Computed values

When Co1 Fe1 Ga1 Ti1 (F-43m) is calculated with DFT-r2SCAN, the K0 is 212 GPa.